Crystal; Space group; Functional; Remark; Total energy with respect to the I-42m-ordered phase [meV atom⁻¹]
orthorhombic ZnIn2SnP4; Amm2; SCAN; doubtful: it includes the strain energy of another functional's geometry; 27.75